Computed values

| compound | functional | remark | result |
|---|---|---|---|
| orthorhombic MgSiN2 (010) covered by monoclinic ScNbO4 (110), lattice match 2 | r2SCAN+rVV10 | - | work of separation 2.00 J/m²; shortest distance across 1.69 Å; interface dipole -0.621 eV |
| A-type Nd2O3 (0001) covered by trigonal CaI2 (0001) | r2SCAN+rVV10 | - | work of separation 0.23 J/m²; shortest distance across 3.43 Å; interface dipole -0.27 eV |
| K (110) deposited on VN (001) | r2SCAN+rVV10 | - | work of separation 0.71 J/m²; work of adhesion (at most twice the metal's surface energy) 0.26 J/m²; contact angle 0 degrees; spacing 2.61 Å |
| L12 CuAu3 (111) covered by trigonal PtSe2 (0001) | r2SCAN+rVV10 | - | work of separation 0.91 J/m²; shortest distance across 2.61 Å; contact potential -0.22 eV |
| tetragonal Pb2ZrTiO6 (100) [perovskite (110)] covered by tetragonal Nb3Si2 (110) | r2SCAN+rVV10 | this method failed a lab check: work of separation | work of separation 2.89 J/m² |
| tetragonal BaTiO3 (100) covered by cubic BaO (100) | r2SCAN+rVV10 | - | work of separation 3.09 J/m²; shortest distance across 1.95 Å; interface dipole -3.05 eV |
| Cr(110) on AlF3(11−20) (rhombohedral trifluoride structure) | r2SCAN+rVV10 | this method failed a lab check: a work of adhesion's change between two substrates | work of separation 0.830 J/m²; work of adhesion (at most twice the metal's surface energy) 0.827 J/m²; contact angle 137 degrees |
| Bi(0001) on Sn-ended Zr2SnC(0001) (211 MAX structure) | r2SCAN+rVV10 | - | work of separation 0.750 J/m²; work of adhesion (at most twice the metal's surface energy) 0.622 J/m²; contact angle 0 degrees; spacing 2.80 Å |
| hexagonal AlN (10-10) covered by cubic Ca (111) | r2SCAN+rVV10 | this method failed a lab check: work of separation | work of separation 1.79 J/m² |
| Sb (0001) deposited on B-terminated ReB2 (0001) | r2SCAN+rVV10 | - | work of separation 0.47 J/m²; work of adhesion (at most twice the metal's surface energy) 0.47 J/m²; contact angle 55 degrees |
| F-43m BN(110) on Fm-3m ZrO2(111), fit 2 | r2SCAN+rVV10 | - | work of separation 1.02 J/m²; shortest distance across 1.47 Å; interface dipole 0.911 eV |
| Cu (001) deposited on Zr-terminated Zr2SnC (0001) | r2SCAN+rVV10 | - | work of separation 3.68 J/m²; work of adhesion (at most twice the metal's surface energy) 3.68 J/m²; contact angle 34.5 degrees; spacing 2.32 Å |
| TiN (001) deposited on Ta-terminated Ta2B (001) | r2SCAN+rVV10 | - | work of separation 3.69 J/m²; contact angle 0 degrees; spacing 2.26 Å |
| rhombohedral KLuS2 (0001) covered by hexagonal NbSi2 (10-11) | r2SCAN+rVV10 | this method failed a lab check: work of separation | work of separation 0.35 J/m² |
| B2 YAg (100) covered by fcc Pt (100), lattice match 3 | r2SCAN+rVV10 | - | work of separation 5.18 J/m²; shortest distance across 2.59 Å; contact potential 2.42 eV |
| NiAs-type RhTe (10-10) covered by rock-salt PaN (110) | r2SCAN+rVV10 | - | work of separation 1.96 J/m²; shortest distance across 2.28 Å; contact potential -1.97 eV |
| Rh(001) on Ta-ended TaN(0001) (tungsten carbide structure) | r2SCAN+rVV10 | this method failed its lab check | work of separation 7.03 J/m²; work of adhesion (at most twice the metal's surface energy) 6.15 J/m²; contact angle 0 degrees |
| tetragonal AgAlS2 (110) covered by cubic NaCl (100) | r2SCAN+rVV10 | - | work of separation 0.386 J/m²; shortest distance across 2.30 Å; interface dipole -2.19 eV |
| orthorhombic Ru5Si3 (010) covered by hexagonal Pt2Si3 (0001) | r2SCAN+rVV10 | - | work of separation 3.44 J/m²; shortest distance across 2.32 Å; contact potential 0.05 eV |
| monoclinic Ba2ZnO3 (001) covered by zinc-blende BeTe (100) | r2SCAN+rVV10 | - | work of separation 1.62 J/m²; shortest distance across 1.46 Å; interface dipole 3.05 eV |
| Pm-3m MgAg(110) on Fm-3m CaO(100), fit 2 | r2SCAN+rVV10 | this method failed a lab check: work of separation | work of separation 0.667 J/m² |
| P-3m1 HfS2(0001) on P21/m V2O5(001) | r2SCAN+rVV10 | - | work of separation 0.20 J/m²; shortest distance across 3.12 Å; interface dipole -0.74 eV |
| eulytite-type Bi4Ge3O12 (110) covered by cubic Ir (110) | r2SCAN+rVV10 | this method failed a lab check: work of separation | work of separation 1.87 J/m² |
| orthorhombic TiGe2 (010) covered by CsCl-type NdZn (111) | r2SCAN+rVV10 | - | work of separation 2.65 J/m²; shortest distance across 2.89 Å; contact potential -2.30 eV |